DFT results

Calculations on tetragonal CoCuO4 [I41md, No. 109] with AM05 yield a net spin moment of 0.31 Bohr magnetons per atom.
Calculations on cubic La3ZrPd12 [Im-3m, No. 229] with r2SCAN yield a net spin moment of 0.00 Bohr magnetons per atom.
Calculations on cubic Ra2CrH6 [Fm-3m, No. 225] with r2SCAN yield a net spin moment of 0.34 Bohr magnetons per atom.
With r2SCAN, we obtain for Ti4CoAg [P4/mmm] a net spin moment of 0.09 Bohr magnetons per atom.
With r2SCAN, we obtain for Ba2CuAlF9 [P21] a net spin moment of 0.08 Bohr magnetons per atom.
With r²SCAN+U, we obtain for monoclinic CaNiSiO4·H2O [Cc, No. 9] a net spin moment of 0.20 Bohr magnetons per atom.
Calculations on cubic MgSe [P-43m, No. 215] with r²SCAN+rVV10 yield a net spin moment of 0.00 Bohr magnetons per atom.
With r²SCAN+U, we obtain for monoclinic SrLaMnSbO6 [Pc, No. 7] a net spin moment of 0.00 Bohr magnetons per atom.
Calculations on ZnPaCl6 [C2/m] with r²SCAN+rVV10 yield a net spin moment of 0.12 Bohr magnetons per atom.
With r2SCAN, we obtain for tetragonal Ni2GaAl2 [I4mm, No. 107] a net spin moment of 0.00 Bohr magnetons per atom.
Calculations on trigonal Co3Ir2Zn2Ga4 [P-3m1, No. 164] with PBEsol yield a net spin moment of 0.00 Bohr magnetons per atom.
With PBEsol, we obtain for Mn4CP [I422] (on the lattice of Mn4BC) a net spin moment of 0.13 Bohr magnetons per atom.
Calculations on AuCu3-type GdSn3 with r2SCAN (remark: not the ground state) yield a net spin moment of 1.74 Bohr magnetons per atom.
With HSE06, we obtain for rhombohedral Cu2Cr3VS8 [R-3m, No. 166] a net spin moment of 0.66 Bohr magnetons per atom.
With revPBE+D3, we obtain for spinel LiTi2O4 [Fd-3m, No. 227] a net spin moment of 0.00 Bohr magnetons per atom.
Calculations on FePt2Al4 [R-3m] with r2SCAN yield a net spin moment of 0.00 Bohr magnetons per atom.